Simulation summary

zinc-blende GaN (F-43m) was studied in LDA, where its cell volume equals 89.79 Å³ and its number of formula units Z equals 4.
Within MACE-MPA-0 (machine-learned potential), GeSi2O6 (C2/c, no. 15) is found to have a unit cell volume (36 atoms) of 541.1 Å³.